With r2SCAN+rVV10, we obtain for FrHPo (No. 38) a unit-cell volume (12 atoms) of 452.3 Å³.

With LDA, we obtain for AlNb3 (No. 225) a unit cell volume (Z = 4) of 267.6 Å³.

With HSE06, we obtain for HgGe2(BO3)2 (No. 14) a cell volume V (22 atoms) of 451.9 Å³ and a volume per atom of 20.54 Å³.

Calculations on La2PdCu (No. 225) with MACE-MPA-0 (machine-learned potential) yield a cell volume V of 396.3 Å³, a number of formula units Z of 4 and a volume per atom of 24.77 Å³.

With vdW-DF-cx, we obtain for β-InSe (P63/mmc) a volume of the unit cell of 236.9 Å³ and a number of formula units Z of 4.

With PBEsol, we obtain for Ti3GaC (No. 221) a conventional cell volume of 69.82 Å³ and a number of formula units Z of 1.

With PBEsol, we obtain for ZrSnS4 (I-4) a volume of the unit cell of 336.2 Å³, a number of atoms in the cell of 12 and a volume per atom of 28.02 Å³.

With PET-OMat-S (machine-learned potential), we obtain for Pt2Te3 (No. 166) a conventional cell volume (hexagonal axes, Z = 6) of 757.3 Å³.

With r²SCAN, we obtain for Nb6FeSb2 (P-62m) a unit cell volume of 163.4 Å³, a number of atoms in the cell of 9 and a volume per atom of 18.15 Å³.

Calculations on Y3B (No. 166) with r²SCAN yield a volume of the conventional unit cell (hexagonal axes) of 597.8 Å³ and a number of formula units Z of 6.

With r²SCAN, we obtain for LaMo2Si2C (No. 123) a unit cell volume of 98.28 Å³ and a number of atoms in the cell of 6.

Calculations on TiN with PBEsol yield a volume of the conventional unit cell of 74.30 Å³ and a number of formula units Z of 4.